Calculated properties

formula, space group, method, result
NiTe5, "P2/m, #10", r2SCAN meta-GGA, cell volume 173.6 Å³; number of atoms in the cell 6; volume per atom 28.93 Å³
Cr3(P2O7)2, "P-1, #2", r2SCAN+U, unit cell volume 473.3 Å³; number of atoms in the cell 42
NaSrRhH6, "F-43m, #216", r2SCAN meta-GGA, cell volume V 411.1 Å³; number of atoms in the cell 36
Ti2PtNiSi2, P21/m, DFT (PBEsol), cell volume (Z = 2) 163.9 Å³
AgInSn, Amm2, PET-OMAD-S (machine-learned potential), volume of the conventional unit cell 134.7 Å³; number of formula units Z 2
Cu2HgBr2I2, "P1, #1", PET-OMat-S (machine-learned potential), unit cell volume (7 atoms) 224.0 Å³
CoAg2Cu, "R3m, #160", DFT-LDA, unit cell volume (hexagonal axes) 162.1 Å³; number of formula units Z 3
Ta4W4TiRu, "P-1, #2", MS-PBEl, cell volume V 162.5 Å³; number of formula units Z 1